Computed values

According to r2SCAN+D3(BJ)-ATM, RbTlO (R3m) has a unit cell volume (hexagonal axes) of 214.3 Å³ and a number of atoms in the cell of 9.

At the PET-OMat-S (machine-learned potential) level, Ga5NAs3Bi (R3m) shows a conventional cell volume (hexagonal axes, Z = 3) of 690.2 Å³.

According to HSE06, SiN2 (Pa-3) has a conventional cell volume of 86.31 Å³ and a number of atoms in the cell of 12.

At the r2SCAN level, B2 CaCd (Pm-3m) shows a conventional cell volume of 55.75 Å³ and a number of formula units Z of 1.

At the PET-MAD-S 1.6 (machine-learned potential) level, Fr2K6Te3Se (Fmm2) shows a unit-cell volume of 2287 Å³ and a number of formula units Z of 4.

At the PBE level, TiTaNbCo9 (Amm2) shows a volume of the unit cell (24 atoms) of 287.2 Å³ and a volume per atom of 11.97 Å³.

According to PBE, Ho2Mn12P7 (P-6) has a volume of the unit cell of 267.3 Å³ and a number of formula units Z of 1.

At the PET-MAD-S 1.6+D3(BJ) (machine-learned potential) level, CsAuS2 (P4/mbm) shows a unit cell volume of 229.3 Å³ and a number of atoms in the cell of 8.

According to mBEEF, LiPd2Cu9 (P-3m1) has a cell volume of 145.0 Å³ and a number of atoms in the cell of 12.

At the LDA level, GeS (P-6m2) shows a conventional cell volume of 38.11 Å³ and a number of atoms in the cell of 2.

According to r2SCAN, Ba6AuInN2 (P21/m) has a unit cell volume (20 atoms) of 690.0 Å³.

According to HSE06, ZrNb4Co (P4/mmm) has a unit cell volume of 103.3 Å³, a number of atoms in the cell of 6 and a volume per atom of 17.22 Å³.

At the r2SCAN+rVV10 level, Mn6GeSn (Pm-3) shows a unit cell volume of 125.8 Å³ and a number of formula units Z of 1.

At the r2SCAN+D4 level, V5Si3 (I4/mcm) shows a cell volume of 407.4 Å³ and a number of formula units Z of 4.

At the r2SCAN level, Th2Ni2In (P4/mbm) shows a volume of the unit cell (10 atoms) of 215.9 Å³.

According to LDA, W4Nb2C3Si3 (P3m1) has a unit cell volume (Z = 1) of 151.3 Å³ and a volume per atom of 12.61 Å³.

At the r2SCAN level, Ca2RuSi2 (C2/m) shows a cell volume V of 415.2 Å³, a number of formula units Z of 4 and a volume per atom of 20.76 Å³.

According to r2SCAN, BaReF6 (R-3m) has a volume of the conventional unit cell (hexagonal axes) of 357.8 Å³ and a number of formula units Z of 3.

At the r2SCAN+rVV10 level, C8H20I4N4Zn (P-1) shows a volume of the conventional unit cell of 884.3 Å³, a number of atoms in the cell of 74 and a volume per atom of 11.95 Å³.

According to r2SCAN, CaYHf2N4 (Imma) has a cell volume V of 410.6 Å³ and a number of formula units Z of 4.

At the PBEsol level, SrGeF6 (Fm-3m) shows a conventional cell volume (Z = 4) of 593.3 Å³.

At the PET-OMat-S (machine-learned potential) level, Sr3Tc2O8 (R-3m) shows a cell volume (hexagonal axes) of 607.5 Å³ and a number of formula units Z of 3.

At the MS2 level, Sn2Cu (Fm-3m) shows a unit cell volume of 258.3 Å³, a number of atoms in the cell of 12 and a volume per atom of 21.53 Å³.

At the r2SCAN+rVV10 level, C15H16N2O2 (P21) shows a unit cell volume (Z = 2) of 606.9 Å³ and a volume per atom of 8.670 Å³.

At the vdW-DF3-opt1 level, Na2AlH5 (P4/mmm) shows a cell volume (8 atoms) of 95.61 Å³.

At the r2SCAN+D4 level, S3O3F10 (P1) shows a unit cell volume (16 atoms) of 215.2 Å³.

At the SevenNet-0 (machine-learned potential) level, Te2GeO6 (P2_1/c) shows a unit cell volume (18 atoms) of 281.6 Å³.

At the r2SCAN+U level, tetragonal La4Co3O10 shows a unit-cell volume of 415.8 Å³ and a number of atoms in the cell of 34.

At the r2SCAN-L level, Hf3TaCN3 (Pmm2) shows a unit cell volume of 92.32 Å³ and a number of atoms in the cell of 8.

According to r2SCAN, NdBO3 (P-1) has a cell volume of 244.4 Å³ and a number of formula units Z of 4.

At the SCAN+rVV10 level, Hf3Se4Te2 (P-3m1) shows a unit cell volume (9 atoms) of 241.3 Å³ and a volume per atom of 26.82 Å³.

According to r2SCAN, La2Pd6Sb (C2/m) has a unit cell volume (Z = 2) of 360.9 Å³.